Computed values

- tungsten molybdenum vanadium selenide WMo2VSe8 (P3m1): vdW-DF2 conventional cell volume (12 atoms) 280.9 Å³
- calcium aluminum silicide Ca2Al3Si (R-3m): r2SCAN conventional cell volume (hexagonal axes, 18 atoms) 362.9 Å³
- B11C12N9 (Fmm2): r2SCAN conventional cell volume 2432 Å³, number of atoms in the cell 256
- BiYO2Se (I4mm): PBEsol conventional cell volume 175.4 Å³, number of atoms in the cell 10, volume per atom 17.54 Å³